a calculation of effective masses (r²SCAN on HSE06's structure, without spin-orbit coupling) predicts that rutile GeO2 (P42/mnm) has a distance from the holes' edge to the other spin's of 0.00 eV.